First-principles data

ordered WVSi$_{1.5}$Ge$_{0.5}$ [Pm] (lattice parameters set to W$_{2}$Ti$_{2}$Si$_{3}$Ge values) was studied in LDA, where its DOS within ~0.2 eV of E$_{F}$ equals 0.738 states/eV per atom. Within PBEsol, Ta3Zr2CN4 [P3m1] (on the lattice of Ta3Nb2CN4) is found to have an intrinsic resistivity at 300 K of 31.5 μΩ·cm. Within r2SCAN, RbBiF$_{6}$ (rubidium hexafluorobismuthate) [R$\bar{3}$] is found to have a hull distance of 0.0 meV per atom, a cohesive energy (E$_{coh}$) of 3.44 eV per atom, a crystallographic density D$_{x}$ of 5.07 g/cm3 and a formation energy per atom including spin-orbit coupling of -2.334 eV per atom. Within r2SCAN, Sr$_{3}$TiGeO$_{7}$ [I4mm] is found to have an optical dielectric constant calculated with r2SCAN of 4.39. Within r²SCAN+rVV10, the (0001) surface of Sb2Te2S [R-3m] is found to have a surface energy γ of 0.16 J/m^2. Within r2SCAN, CuZnF$_{4}$(010) surface [C2/c] (top layer 4 F, then Zn) is found to have an outward relaxation of surface F atoms relative to the slab center of -0.03 Å. Within r2SCAN, RbAl3P6O20 [C2221] is found to have a m$_{e}$* of 0.52 m₀. The H-La pair ($\mathrm{H_{i}}$–$\mathrm{La_{Hf}}$) in monoclinic hafnium oxide [P2$_{1}$/c] was studied in HSE06 (remark: the host may rearrange around La_Hf–H_i(+2); shallow levels aren't counted), where its upper limit of the stable charge-state range equals 2 e. Hf$_{2}$CuAl [Amm2] was studied in r2SCAN, where its ΔH$_{f}$ equals -0.27 eV per atom. Within r²SCAN+rVV10, CsLiY2S4 [Cmcm] is found to have a hull distance of 14 meV per atom, a cohesive energy (E$_{coh}$) of 5.07 eV per atom and a crystallographic density D$_{x}$ of 3.78 g/cm3. Cu$_{6}$Zn$_{2}$Ge [P$\bar{1}$] was studied in r2SCAN, where its λ⟨ω²⟩ (r2SCAN) equals 84 meV² and its ω$_{log}$ (r2SCAN) equals 13.4 meV. Within PBEsol, RhCoNi$_{2}$Al$_{4}$ [Amm2] is found to have a DOS within ~0.2 eV of E$_{F}$ of 0.511 states/eV per atom, a spin polarisation near the Fermi level of -0.33 % and a maximum atom-resolved spin moment of 0.282 Bohr magnetons.